Simulation summary

At the DFT (r2SCAN) level, RaGaSiH (P3m1, No. 156) shows an electric field gradient V_zz at Ra of 1.90 ×10²¹ V/m², a η of the EFG at Ra of 0.00, an electric field gradient V_zz at Ga of 3.80 ×10²¹ V/m², a η of the EFG at Ga of 0.00, a size of the Ga NMR quadrupolar coupling C_Q of 15.7 MHz and a maximum gallium nuclear quadrupole resonance (NQR) frequency of 7.86 MHz.
According to r2SCAN+rVV10, KTl3Pu2Se6 (C2/m) has an electric field gradient V_zz at K of 1.52 ×10²¹ V/m², a η of the EFG at K of 0.94, a size of the K NMR quadrupolar coupling C_Q of 2.22 MHz and a maximum potassium nuclear quadrupole resonance (NQR) frequency of 1.26 MHz.
At the DFT (r2SCAN) level, Y2CrAuC (P4/mmm, No. 123) shows an electric field gradient V_zz at Y of -14.3 ×10²¹ V/m², a η of the EFG at Y of 0.21, an electric field gradient V_zz at Cr of -16.8 ×10²¹ V/m², a η of the EFG at Cr of 0.00, a size of the Cr NMR quadrupolar coupling C_Q of 60.8 MHz and a maximum chromium nuclear quadrupole resonance (NQR) frequency of 30.4 MHz.
According to r2SCAN+rVV10, GaSF (Pnnm, No. 58) has an electric field gradient V_zz at Ga of -3.73 ×10²¹ V/m², a η of the EFG at Ga of 0.78, a size of the Ga NMR quadrupolar coupling C_Q of 15.4 MHz, a maximum gallium nuclear quadrupole resonance (NQR) frequency of 8.46 MHz, an electric field gradient V_zz at S of -8.77 ×10²¹ V/m² and a η of the EFG at S of 0.19.
At the DFT (r2SCAN) level, Sc5TiIn6 (Immm, No. 71) shows an electric field gradient V_zz at Ti of -0.60 ×10²¹ V/m², a η of the EFG at Ti of 0.23, a size of the Ti NMR quadrupolar coupling C_Q of 3.58 MHz and a maximum titanium nuclear quadrupole resonance (NQR) frequency of 0.764 MHz.
According to DFT (r2SCAN), K2Sn(OH)6 (R-3) has an electric field gradient V_zz at K of -0.79 ×10²¹ V/m², a η of the EFG at K of 0.00, a size of the K NMR quadrupolar coupling C_Q of 1.16 MHz, a maximum potassium nuclear quadrupole resonance (NQR) frequency of 0.579 MHz, an electric field gradient V_zz at Sn of -2.20 ×10²¹ V/m² and a η of the EFG at Sn of 0.00.
At the DFT (r2SCAN) level, KNaNbF6 (C2/c, No. 15) shows an electric field gradient V_zz at K of -0.51 ×10²¹ V/m², a η of the EFG at K of 0.34, a size of the K NMR quadrupolar coupling C_Q of 0.746 MHz, a maximum potassium nuclear quadrupole resonance (NQR) frequency of 0.380 MHz, an electric field gradient V_zz at Na of 0.42 ×10²¹ V/m² and a η of the EFG at Na of 0.02.
According to DFT (r2SCAN), Ni2Al2Si (P-3m1, No. 164) has an electric field gradient V_zz at Ni of -0.07 ×10²¹ V/m², a η of the EFG at Ni of 0.00, a size of the Ni NMR quadrupolar coupling C_Q of 0.259 MHz, a maximum nickel nuclear quadrupole resonance (NQR) frequency of 0.129 MHz, an electric field gradient V_zz at Al of -1.70 ×10²¹ V/m² and a η of the EFG at Al of 0.00.
According to r2SCAN+rVV10, PtSeS (P21/m, No. 11) has an electric field gradient V_zz at Se of -8.05 ×10²¹ V/m², a η of the EFG at Se of 0.00, an electric field gradient V_zz at S of -5.85 ×10²¹ V/m², a η of the EFG at S of 0.01, a size of the S NMR quadrupolar coupling C_Q of 9.82 MHz and a maximum sulfur nuclear quadrupole resonance (NQR) frequency of 4.91 MHz.
According to r2SCAN+U+rVV10, (VO)2F4·3H2O (C2/c) has an electric field gradient V_zz at V of 2.42 ×10²¹ V/m², a η of the EFG at V of 0.16, a size of the V NMR quadrupolar coupling C_Q of 3.04 MHz and a maximum vanadium nuclear quadrupole resonance (NQR) frequency of 0.650 MHz.
According to DFT (r2SCAN), Zr3GaCN (P-3m1, No. 164) has an electric field gradient V_zz at N of -0.51 ×10²¹ V/m², a η of the EFG at N of 0.00, a size of the N NMR quadrupolar coupling C_Q of 0.254 MHz and a maximum nitrogen nuclear quadrupole resonance (NQR) frequency of 0.191 MHz.
At the DFT (r2SCAN) level, BaAgAu3 (Cmcm) shows an electric field gradient V_zz at Ba of 2.92 ×10²¹ V/m², a η of the EFG at Ba of 0.04, a size of the Ba NMR quadrupolar coupling C_Q of 16.7 MHz, a maximum barium nuclear quadrupole resonance (NQR) frequency of 8.34 MHz, an electric field gradient V_zz at Ag of 3.69 ×10²¹ V/m² and a η of the EFG at Ag of 0.59.